Calculated properties

formula; space group; method; surface energy [J/m2]
cubic gallium bismuth arsenide Ga4Bi3As (100) surface; P-43m; r2SCAN+rVV10; 0.64